crystal, symmetry, method, remark, result
BiSb3Se2S4, Cm, PBE+D4, -, unit cell volume 500.9 Å³; number of formula units Z 2; volume per atom 25.05 Å³
Nb2VAu9, P-3m1, r2SCAN, -, unit cell volume 213.3 Å³; number of atoms in the cell 12
Ru2In3Pb, Fmmm, r2SCAN, -, unit cell volume (24 atoms) 518.6 Å³; volume per atom 21.61 Å³
cubic perovskite BaRuO3, Pm-3m, CHGNet 0.3.0 (machine-learned potential), -, unit cell volume 66.93 Å³; number of atoms in the cell 5
orthorhombic BaBr2, Pnma, "PET-OMat (a learned potential that was trained on PBE), at its own relaxed structure and not DFT's", -, unit cell volume 430.7 Å³; number of atoms in the cell 12
AlIn3Se4, Pm-3m, MACE-MPA-0 (machine-learned potential), -, unit cell volume 198.7 Å³; number of formula units Z 1; volume per atom 24.83 Å³
rock-salt SnTe, Fm-3m, AM05, -, unit cell volume 249.9 Å³; number of formula units Z 4; volume per atom 31.24 Å³
β-Cr2N, P-31m, PET-OMat-S (machine-learned potential), -, unit cell volume 86.51 Å³; number of atoms in the cell 9; volume per atom 9.612 Å³
PbSiTe2, Pm, r2SCAN+rVV10, -, unit cell volume (4 atoms) 126.1 Å³; volume per atom 31.52 Å³
W, -, r2SCAN, -, unit cell volume 31.94 Å³; number of atoms in the cell 2
Sc2CrPd9, P4/mmm, PBEsol, -, unit cell volume (12 atoms) 179.1 Å³
NiPtAu8, P4/m, HSE06, -, unit cell volume 165.9 Å³; number of formula units Z 1
CaAl2Te4, Cccm, PET-OMAD-S (machine-learned potential), -, unit cell volume (Z = 4) 853.1 Å³
CoIrPt8, P4/m, r2SCAN, -, unit cell volume 148.5 Å³; number of atoms in the cell 10; volume per atom 14.85 Å³
tetragonal scheelite BiVO4, I4_1/a, PBEsol+U, -, unit cell volume (Z = 4) 307.2 Å³
ZrTa, P-3m1, EAM (force field), doubtful: it relaxed to a cell whose proportions differ from the given one's by over 8%, unit cell volume (Z = 2) 82.30 Å³; volume per atom 20.57 Å³